Calculated properties

| crystal | symmetry | functional | result |
|---|---|---|---|
| RbLaPo₂ | #166 | r2SCAN+rVV10 shifted to the HSE06 gap | computed absorption onset relative to the band gap 0.63 eV; direct-transition absorption onset at α = 10 × 10⁴ cm⁻¹ 2.68 eV; 589 nm absorption coefficient due to k-conserving transitions 0.00 per μm; limiting efficiency of a 0.5-micrometre-thick solar cell based on the direct absorption spectrum 8.0 % |
| Sr₃LaTi₂O₈ | #1 | r2SCAN+U shifted to the HSE06 gap | computed absorption onset relative to the band gap 0.23 eV; direct-transition absorption onset at α = 10 × 10⁴ cm⁻¹ 1.74 eV; limiting efficiency of a 0.5-micrometre-thick solar cell based on the direct absorption spectrum 23.2 % |